First-principles data

We ran DFT (r2SCAN) on NiRu4Ir5 in P4/mmm and found that its electronic density of states at the Fermi level N(E_F) is 0.97 per eV per atom. We ran hybrid DFT (HSE06) on SrCuAgGeS3Se in P1 (at 4 GPa) (remark: without LO-TO splitting) and found that its highest Γ-point phonon frequency is 424 cm⁻¹. We ran DFT (r2SCAN) on Cu2HgSiSTe2Se in Cm and found that its cell volume per atom is 24 Å³/atom. When Sc3OsAl3Si2 in P-62m is calculated with DFT (r2SCAN), the ⟨q_Bader⟩(Sc) is 1.55 e, the ⟨q_Bader⟩(Os) is -4.62 e, the ⟨q_Bader⟩(Al) is 1.64 e and the ⟨q_Bader⟩(Si) is -2.48 e. We ran r2SCAN+U on Ba2Cu3O4Cl2 in I4/mmm and found that its net magnetization is 0.1 μB/atom. We ran DFT (r2SCAN) on Ca2LaInO in P4/mmm and found that its cell volume per atom is 24 Å³/atom. When conduction electrons in MgHgTe2 in I-42d is calculated with r2SCAN + SOC, the maximum PF/τ at 600 K with a Seebeck coefficient of at least 100 μV/K in magnitude is 3.6 ×10¹⁰ W/(m K² s) and the maximum PF/τ at 900 K with a Seebeck coefficient of at least 100 μV/K in magnitude is 7.0 ×10¹⁰ W/(m K² s). We ran r2SCAN+rVV10 on chalcopyrite zinc tin arsenide(213) surface (remark: may be polar) and found that its surface energy σ is 0.9 J/m^2. When RbSb2 in C2/m (calculated at 300 K) is calculated with r2SCAN+rVV10, the lattice contribution to the thermal conductivity is 0.86 W m-1 K-1, the isotopically pure κ_ph is 0.86 W m-1 K-1, the polycrystalline lattice thermal conductivity (100 nm grain size) is 0.71 W m-1 K-1, the lattice heat diffusivity is 0.85 mm²/s, the C_V per unit volume is 1.01 MJ/(m³ K) and the heat-capacity-weighted anharmonic phonon linewidth as a percentage of frequency is 2.6. We ran r2SCAN with HSE06 band edges on vanadium replacing Co in YCo3O6 in C2/m (lattice site 4h, frac. coords 0 0.17 0.5, host decomposition products as atomic reservoirs) and found that its formation energy at the VBM for charge state 0 is 3.16 eV, its formation energy at the VBM for charge state -1 is 6.22 eV and its formation energy at the VBM for charge state -3 is 14.20 eV. We ran DFT (r2SCAN) on TaRhPt(001) surface in Pnma and found that its WF is 4.7 eV. When Bi on Si's site next to interstitial C in diamond cubic Si in Fd-3m is calculated with hybrid DFT (HSE06) (remark: the host may rearrange around Bi_Si–C_i(-1)), the pair binding energy for Bi_Si (q = 0) + C_i (q = -1) ⇌ (Bi_Si-C_i) (q = -1) (positive if bound) is 1.14 eV. We ran DFT (r2SCAN) on RbNaPb2Sb2 in P3m1 and found that its reciprocal of the direction-averaged inverse hole effective mass is 0.307 m0. We ran r2SCAN+U on BiMgFeO5 in P2_1/c and found that its cell volume per atom is 13 Å³/atom. When C10H13NO5Rh in P-1 is calculated with r2SCAN+rVV10, the number of electrons in occupied 2p states per N atom is 3.2, the N 2p-band center vs. VBM (occupied states) is -5.08 eV, the number of electrons in occupied 1s states per H atom is 0.6, the H 1s-band center vs. VBM (occupied states) is -6.51 eV, the number of electrons in occupied 4d states per Rh atom is 7.6 and the Rh 4d-band center vs. VBM (occupied states) is -1.66 eV. When In3Ga in Pmmn is calculated with DFT (r2SCAN), the number of electrons in occupied 4p states per Ga atom is 2.0 and the normalized first moment of the occupied Ga 4p projected density of states about E_F is -3.36 eV.